DFT results

PET-OMat-S+D3(BJ) (machine-learned potential) run on InGaAl₂P₂As₂ [No. 8] finished: unit-cell volume = 363.9 Å³, number of atoms in the cell = 16, volume per atom = 22.74 Å³